First-principles data

At the DFT-PBEsol level, TiPd2O6 in P-31m shows a unit cell volume of 92.18 Å³ and a number of atoms in the cell of 9.